Computed values

| Crystal | Symmetry | Functional | N(E_F) [per eV per atom] |
|---|---|---|---|
| AuZn4 | I4/m, No. 87 | r²SCAN | 0.23 |